r2SCAN+rVV10 run on C15H9F3O2 in P21 finished: F 2p electron count per atom (filled states) = 5.3, VBM-referenced center of mass of the occupied F 2p partial DOS = -5.32 eV
r2SCAN+rVV10 run on C10H8N2S in P-1 finished: C 2p electron count per atom (filled states) = 2.8, VBM-referenced center of mass of the occupied C 2p partial DOS = -4.96 eV, H 1s electron count per atom (filled states) = 0.7, VBM-referenced center of mass of the occupied H 1s partial DOS = -5.91 eV, N 2p electron count per atom (filled states) = 3.6, VBM-referenced center of mass of the occupied N 2p partial DOS = -3.36 eV
r2SCAN+rVV10 run on Ba3La2PuTe6 in C2/m finished: Pu 5f electron count per atom (filled states) = 5.7, band center ε_5f − E_F of occupied Pu states = -0.67 eV, Te 5s electron count per atom (filled states) = 1.7, band center ε_5s − E_F of occupied Te states = -11.85 eV, Te 5p electron count per atom (filled states) = 4.8, band center ε_5p − E_F of occupied Te states = -3.57 eV
r2SCAN meta-GGA run on Rb2GaTe3O12 in R-3m finished: Rb 4p electron count per atom (filled states) = 6.0, band center ε_4p − E_F of occupied Rb states = -8.36 eV, Ga 4s electron count per atom (filled states) = 0.5, band center ε_4s − E_F of occupied Ga states = -6.23 eV, Ga 4p electron count per atom (filled states) = 0.8, band center ε_4p − E_F of occupied Ga states = -4.17 eV
r2SCAN+U run on Rb2VF5 in P4/mmm finished: Rb 4p electron count per atom (filled states) = 6.0, VBM-referenced center of mass of the occupied Rb 4p partial DOS = -10.09 eV, V 3d electron count per atom (filled states) = 3.0, VBM-referenced center of mass of the occupied V 3d partial DOS = -2.30 eV, F 2p electron count per atom (filled states) = 5.7, VBM-referenced center of mass of the occupied F 2p partial DOS = -4.48 eV
r2SCAN meta-GGA run on LaAuAl4 in Cmcm finished: Al 3p electron count per atom (filled states) = 2.1, band center ε_3p − E_F of occupied Al states = -3.53 eV
r2SCAN meta-GGA run on ScNi in Pm-3m finished: Sc 3d electron count per atom (filled states) = 2.0, band center ε_3d − E_F of occupied Sc states = -2.22 eV, Ni 3d electron count per atom (filled states) = 8.9, band center ε_3d − E_F of occupied Ni states = -2.12 eV
r2SCAN+rVV10 run on C13H15N3O2 in P-1 finished: N 2p electron count per atom (filled states) = 3.5, VBM-referenced center of mass of the occupied N 2p partial DOS = -5.13 eV
r2SCAN meta-GGA run on NiRu2Al3 in P4/mmm finished: Ni 3d electron count per atom (filled states) = 8.9, band center ε_3d − E_F of occupied Ni states = -2.08 eV, Ru 4d electron count per atom (filled states) = 7.7, band center ε_4d − E_F of occupied Ru states = -2.16 eV, Al 3p electron count per atom (filled states) = 2.1, band center ε_3p − E_F of occupied Al states = -3.93 eV
r2SCAN meta-GGA run on La3CuGa3Ge2 in P-62m finished: Ga 4s electron count per atom (filled states) = 1.2, band center ε_4s − E_F of occupied Ga states = -6.06 eV, Ga 4p electron count per atom (filled states) = 2.0, band center ε_4p − E_F of occupied Ga states = -2.78 eV, Ge 4s electron count per atom (filled states) = 1.3, band center ε_4s − E_F of occupied Ge states = -8.16 eV
r2SCAN meta-GGA run on AlCr2Se4 in Fd-3m finished: Al 3p electron count per atom (filled states) = 1.6, Cr 3d electron count per atom (filled states) = 4.7, band center ε_3d − E_F of occupied Cr states = -2.89 eV, Se 4p electron count per atom (filled states) = 4.7, band center ε_4p − E_F of occupied Se states = -4.11 eV
r2SCAN meta-GGA run on Cu3Co3S8 in R-3m finished: Cu 3d electron count per atom (filled states) = 9.5, band center ε_3d − E_F of occupied Cu states = -3.11 eV, Co 3d electron count per atom (filled states) = 7.6, band center ε_3d − E_F of occupied Co states = -2.00 eV, S 3p electron count per atom (filled states) = 4.6, band center ε_3p − E_F of occupied S states = -3.97 eV
r2SCAN+U+rVV10 run on CsAgVBr6 in C2 finished: Cs 5p electron count per atom (filled states) = 6.0, VBM-referenced center of mass of the occupied Cs 5p partial DOS = -7.35 eV, Ag 4d electron count per atom (filled states) = 9.6, VBM-referenced center of mass of the occupied Ag 4d partial DOS = -3.30 eV, V 3d electron count per atom (filled states) = 3.4, VBM-referenced center of mass of the occupied V 3d partial DOS = -1.81 eV
r2SCAN+U run on KV(CO3)(PO4) in P21 finished: P 3p electron count per atom (filled states) = 1.0, VBM-referenced center of mass of the occupied P 3p partial DOS = -5.95 eV, O 2p electron count per atom (filled states) = 4.9, VBM-referenced center of mass of the occupied O 2p partial DOS = -3.50 eV
r2SCAN meta-GGA run on Y2FeAl4Ge2 in I4/mmm finished: Y 4d electron count per atom (filled states) = 2.3, band center ε_4d − E_F of occupied Y states = -2.46 eV, Fe 3d electron count per atom (filled states) = 7.2, band center ε_3d − E_F of occupied Fe states = -1.71 eV, Al 3p electron count per atom (filled states) = 2.1, band center ε_3p − E_F of occupied Al states = -3.69 eV
r2SCAN meta-GGA run on Ca4Rh in Pm-3m finished: Rh 4d electron count per atom (filled states) = 9.2, band center ε_4d − E_F of occupied Rh states = -1.84 eV
r2SCAN+rVV10 run on CsRb2SrBr5 in Immm finished: Cs 5p electron count per atom (filled states) = 6.0, VBM-referenced center of mass of the occupied Cs 5p partial DOS = -7.12 eV, Rb 4p electron count per atom (filled states) = 6.0, VBM-referenced center of mass of the occupied Rb 4p partial DOS = -9.29 eV, Br 4p electron count per atom (filled states) = 5.8, VBM-referenced center of mass of the occupied Br 4p partial DOS = -0.95 eV
r2SCAN meta-GGA run on LuPt2Cu3 in R3m finished: Lu 5d electron count per atom (filled states) = 2.3, band center ε_5d − E_F of occupied Lu states = -3.43 eV, Lu 4f electron count per atom (filled states) = 14, band center ε_4f − E_F of occupied Lu states = -4.66 eV, Pt 5d electron count per atom (filled states) = 9.1, band center ε_5d − E_F of occupied Pt states = -3.19 eV
r2SCAN meta-GGA run on V3C2As in P63/mmc finished: V 3d electron count per atom (filled states) = 3.9, band center ε_3d − E_F of occupied V states = -3.26 eV, C 2p electron count per atom (filled states) = 3.3, band center ε_2p − E_F of occupied C states = -4.70 eV, As 4s electron count per atom (filled states) = 1.6, band center ε_4s − E_F of occupied As states = -12.04 eV
r2SCAN meta-GGA run on LaY2Pd in P4/mmm finished: La 5d electron count per atom (filled states) = 2.5, band center ε_5d − E_F of occupied La states = -0.91 eV, La 4f electron count per atom (filled states) = 0.1, band center ε_4f − E_F of occupied La states = -0.54 eV, Y 4d electron count per atom (filled states) = 1.9, band center ε_4d − E_F of occupied Y states = -1.58 eV
r2SCAN meta-GGA run on diopside (calcium magnesium metasilicate) in C2/c finished: Si 3p electron count per atom (filled states) = 0.9, VBM-referenced center of mass of the occupied Si 3p partial DOS = -4.27 eV, O 2p electron count per atom (filled states) = 5.3, VBM-referenced center of mass of the occupied O 2p partial DOS = -2.45 eV
r2SCAN meta-GGA run on Hf4VFe5 in P4/mmm finished: Hf 5d electron count per atom (filled states) = 3.2, band center ε_5d − E_F of occupied Hf states = -2.39 eV, V 3d electron count per atom (filled states) = 3.9, band center ε_3d − E_F of occupied V states = -2.18 eV, Fe 3d electron count per atom (filled states) = 6.9, band center ε_3d − E_F of occupied Fe states = -1.97 eV
r2SCAN meta-GGA run on CoRuP in Pnma finished: Co 3d electron count per atom (filled states) = 7.9, band center ε_3d − E_F of occupied Co states = -2.71 eV, Ru 4d electron count per atom (filled states) = 7.3, band center ε_4d − E_F of occupied Ru states = -3.17 eV, P 3p electron count per atom (filled states) = 3.5, band center ε_3p − E_F of occupied P states = -6.21 eV
r2SCAN meta-GGA run on Mg2GaBi in P4/mmm finished: Ga 4s electron count per atom (filled states) = 1.8, band center ε_4s − E_F of occupied Ga states = -5.67 eV, Ga 4p electron count per atom (filled states) = 2.6, band center ε_4p − E_F of occupied Ga states = -2.98 eV, Bi 6s electron count per atom (filled states) = 1.9, band center ε_6s − E_F of occupied Bi states = -11.33 eV